Computed values

When Vac$_{\mathrm{Sn}}$ in SnSrTeO$_{6}$ [P312, trigonal] is calculated with r2SCAN with HSE06 band edges, the trap level E$_{t}$ − E$_{v}$ (+/0) is 1.72 eV, the trap depth E$_{c}$ − E$_{t}$ (+/0) is 2.87 eV, the trap level E$_{t}$ − E$_{v}$ (0/-) is 2.62 eV, the trap depth E$_{c}$ − E$_{t}$ (0/-) is 1.97 eV, the trap level E$_{t}$ − E$_{v}$ (-/2-) is 3.05 eV and the trap depth E$_{c}$ − E$_{t}$ (-/2-) is 1.55 eV.
When Vac$_{\mathrm{Ge}}$ in ordered Sn$_{0.25}$Ge$_{0.75}$O$_{2}$ [Immm, orthorhombic] (2b site (0, 0.5, 0.5)) is calculated with r2SCAN with HSE06 band edges (remark: further charges may be stable), the trap level E$_{t}$ − E$_{v}$ (3-/4-) is 2.37 eV and the trap depth E$_{c}$ − E$_{t}$ (3-/4-) is 0.91 eV.
When Vac$_{\mathrm{N}}$ in wurtzite gallium mononitride is calculated with DD-RSH-CAM (remark: further charges may be stable), the trap level E$_{t}$ − E$_{v}$ (3+/+) is 0.89 eV, the trap depth E$_{c}$ − E$_{t}$ (3+/+) is 2.74 eV, the trap level E$_{t}$ − E$_{v}$ (+/0) is 3.58 eV and the trap depth E$_{c}$ − E$_{t}$ (+/0) is 0.05 eV.
When Li$_{\mathrm{Ca}}$ in Ca$_{4}$CN$_{4}$ [Pnma, orthorhombic] (4c lattice site at (0.11, 0.25, 0.17) in reduced coordinates) is calculated with r2SCAN with HSE06 band edges, the trap level E$_{t}$ − E$_{v}$ (3+/0) is 0.51 eV, the trap depth E$_{c}$ − E$_{t}$ (3+/0) is 2.28 eV, the trap level E$_{t}$ − E$_{v}$ (0/-) is 0.82 eV and the trap depth E$_{c}$ − E$_{t}$ (0/-) is 1.96 eV.